DFT results

| Compound | Symmetry | Theory | Result |
|---|---|---|---|
| niobium lead oxide Nb3PbO6 | P6_322 | DFT-r2SCAN | unit-cell volume 289.0 Å³; number of formula units Z 2 |
| MgGeAs2 | I-42d | PET-OMat-S+D3(BJ) (machine-learned potential) | unit-cell volume 393.2 Å³; number of atoms in the cell 16 |
| CSi | P-6m2 | r²SCAN+D4 | unit-cell volume 17.79 Å³; number of formula units Z 1; volume per atom 8.893 Å³ |
| thallium rhenium oxide TlReO4 | I4_1/amd | DFT-r2SCAN | unit-cell volume 501.8 Å³; number of atoms in the cell 24; volume per atom 20.91 Å³ |
| intermetallic RhPt3 | Pmmm | r²SCAN+rVV10 | unit-cell volume (4 atoms) 58.94 Å³; volume per atom 14.74 Å³ |
| RaCa2Bi2 | Pnma | r²SCAN+rVV10 | unit-cell volume 732.0 Å³; number of formula units Z 4; volume per atom 36.60 Å³ |
| InS2Tl-III | P6_3/mmc | DFT-PBEsol | unit-cell volume (Z = 2) 186.6 Å³ |
| claudetite I (As2O3) | - | DFT (LDA) | unit-cell volume 299.8 Å³; number of formula units Z 4 |
| BaO6SnTe | P312 | DFT-r2SCAN | unit-cell volume (Z = 1) 143.3 Å³ |
| CLiN | Pmmn | DFT-HSE06 | unit-cell volume (6 atoms) 72.19 Å³; volume per atom 12.03 Å³ |
| antifluorite Na2O | - | MACE-MPA-0 (machine-learned potential) | unit-cell volume 174.7 Å³; number of atoms in the cell 12 |
| NbOS5TaTl2 | Pmmm | PET-OMAD-S (machine-learned potential) | unit-cell volume (Z = 1) 207.4 Å³ |
| Pb2Sc5Zr2N6 | P63/mmc | r²SCAN+rVV10 | unit-cell volume 427.5 Å³; number of atoms in the cell 30; volume per atom 14.25 Å³ |
| intermetallic SrMg5Pd2 | Immm | DFT-r2SCAN | unit-cell volume (Z = 2) 366.0 Å³ |
| Y3Te2S | C2/m | r²SCAN+rVV10 | unit-cell volume 630.0 Å³; number of formula units Z 4 |
| manganese hafnium nitride MnHfN2 | P3m1 | DFT-r2SCAN | unit-cell volume 49.04 Å³; number of atoms in the cell 4 |
| AlB2-type B2Hf | - | TPSS | unit-cell volume (Z = 1) 29.47 Å³ |
| Al4N3P | P-43m | vdW-DF-cx | unit-cell volume 103.0 Å³; number of atoms in the cell 8 |
| kaolinite (Al2H4O9Si2) | - | rev-vdW-DF2 | unit-cell volume 165.4 Å³; number of formula units Z 1; volume per atom 9.731 Å³ |
| beryllium phosphide BeP | C2/m | DFT-PBEsol | unit-cell volume (Z = 4) 116.6 Å³ |
| CuPt-ordered AsGa2P | - | optB88-vdW | unit-cell volume (hexagonal axes) 266.2 Å³; number of formula units Z 3 |
| potassium thallium scandium chloride K2TlScCl6 | P4/mmm | PET-OMAD-S (machine-learned potential) | unit-cell volume 317.0 Å³; number of formula units Z 1; volume per atom 31.70 Å³ |
| AlBNP | P3m1 | PET-OMat-S (machine-learned potential) | unit-cell volume (Z = 1) 46.55 Å³ |
| CoGaAl2 | Cmcm | DFT-r2SCAN | unit-cell volume 221.6 Å³; number of atoms in the cell 16 |